Calculations on C10H11CoNO8 (P21, No. 4) with r²SCAN+rVV10 yield a magnetic moment of 0.00 μB/formula unit.